Calculated properties

Within LDA, tetragonal Np2Pd2In intermetallic (P4/mbm) (remark: not the ground state) is found to have a net moment of 7.59 μB/formula unit.

orthorhombic CaFe2Si2 (calcium iron silicide) (Fmmm) was studied in rVV10 (remark: another spin order may be lower), where its net moment equals 1.59 μB/formula unit.

Ba2VSbO6 (Fm-3m) was studied in r2SCAN+SOC (remark: another spin order may be lower), where its net moment equals 2.0 μB/formula unit.

tetragonal Hf4PdAg intermetallic (P4/mmm) was studied in r2SCAN, where its net moment equals 0.00 μB/formula unit.

orthorhombic NaBiCu2O4 (sodium bismuth copper oxide) (Fmm2) was studied in r2SCAN, where its net moment equals 0.00 μB/formula unit.

Hf5C4N (Immm) was studied in r2SCAN, where its net moment equals 0.00 μB/formula unit.

Within HSE06+D3, trigonal InS (indium sulfide) (P-3m1) is found to have a net moment of 0.00 μB/formula unit.

Within PBEsol, rhombohedral Mo3Ru3Co intermetallic (R3m) (remark: another spin order may be lower) is found to have a net moment of 0.76 μB/formula unit.

Within r2SCAN+rVV10, CuNiS2 (Cmc21) is found to have a net moment of 0.00 μB/formula unit.

Bi15GaV16O64 (I-4m2) was studied in r2SCAN, where its net moment equals 0.00 μB/formula unit.

Within r2SCAN, La2Ni2In (Cmmm) is found to have a net moment of 0.00 μB/formula unit.

scheelite-type PbWO4 (I41/a) was studied in r2SCAN+rVV10, where its net moment equals 0.00 μB/formula unit.

Within PBEsol, ScCoCuIn (F-43m) (remark: doubtful) is found to have a net moment of 0.18 μB/formula unit.

tetragonal SnMoN (tin molybdenum nitride) (P4/nmm) was studied in r2SCAN+rVV10 (remark: the magnetic order is undecided), where its net moment equals 1.33 μB/formula unit.

Within PBE, orthorhombic SrAl2S4 (strontium aluminum sulfide) (Cccm) is found to have a net moment of 0.00 μB/formula unit.

orthorhombic Ba4 Mo13 N7 O14 (Pmna) was studied in r2SCAN (remark: the magnetic order is undecided), where its net moment equals 2.56 μB/formula unit.